Computed values

Task: estimate the DFT-HSE06 result for a vacancy of Zn next to a vacancy of Zn in ZnTe (F-43m) (remark: v_Zn–v_Zn can rearrange into a lower defect; shallow levels aren't counted).
Answer: lowest stable charge -4 e

Q: What does DFT-HSE06 give for N on O's site next to Si on Sc's site in cubic Sc2O3 (Ia-3) (remark: shallow levels aren't counted)?
A: The lowest stable charge is -2 e.

Task: estimate the DFT-HSE06 result for the W-vacancy pair (W_{Hf}–V_{O}) in m-HfO2 (remark: some electrons of W_Hf–v_O(-3) may be the host's own; shallow levels aren't counted).
Answer: lowest stable charge -3 e

Task: estimate the DFT-HSE06 result for Ca on Zr's site next to Y on Zr's site in monoclinic ZrO2 (P21/c) (remark: shallow levels aren't counted).
Answer: lowest stable charge -3 e

Task: estimate the DFT-HSE06 result for a Mg-vacancy complex (Mg_{C}–V_{C}) in diamond (C) (remark: Mg_C–v_C(-4) may not be converged; shallow levels aren't counted).
Answer: lowest stable charge -4 e

Task: estimate the DFT-HSE06 result for the Zn-vacancy pair (Zn_{In}–V_{In}) in bixbyite In2O3 (remark: Zn_In–v_In(-4) may not be converged; shallow levels aren't counted).
Answer: lowest stable charge -4 e

Q: What does DFT-HSE06 give for a vacancy of N next to interstitial H in wurtzite GaN (P63mc) (remark: shallow levels aren't counted)?
A: The lowest stable charge is 0 e.

Q: What does DFT-HSE06 give for the Li-N pair (Li_{Zn}–N_{O}) in wurtzite ZnO (remark: shallow levels aren't counted)?
A: The lowest stable charge is -1 e.